{"compound": "Hf₂PtH₂", "space_group": "I4/mmm", "method": "r2SCAN+SOC", "density of states N(E) averaged over approximately EF ± 0.2 eV [states/eV per atom]": 0.615}